Computed values

Q: What does HSE06 give for Mo(Te) in a-O66.67Te33.33 (remark: this method missed its lab check; a learned potential made the glass; only 3 of 6 sites gave a value)?
A: The σ[ε_vert(+1→0) − E_VBM] over sites is 0.39 eV.

Q: What does r²SCAN give for ZnBa2F6 [P21/c]?
A: The Pugh's ductility index (B/G) is 2.22, the longitudinal wave velocity is 3.54 km/s, the transverse speed of sound is 1.88 km/s, the v_m is 2.10 km/s, the Debye temperature is 243 K and the κ_min is 0.61 W/m·K.